We ran vdW-DF3-opt2 on Nb₃TiCN₃ [No. 156] and found that its mean density of states in a window of roughly ±0.2 eV centred on E_F is 0.442 states/eV per atom.
When Ru₂ScGeSi [No. 107] is calculated with DFT (PBEsol), the mean density of states in a window of roughly ±0.2 eV centred on E_F is 0.594 states/eV per atom.
We ran DFT (PBEsol) on Ag₂CuAu₃ [No. 12] and found that its mean density of states in a window of roughly ±0.2 eV centred on E_F is 0.258 states/eV per atom.
We ran TM on CaLaNiCu [Amm2] and found that its mean density of states in a window of roughly ±0.2 eV centred on E_F is 0.778 states/eV per atom and its Fermi velocity averaged over the Fermi surface is 3.322 10⁵ m/s.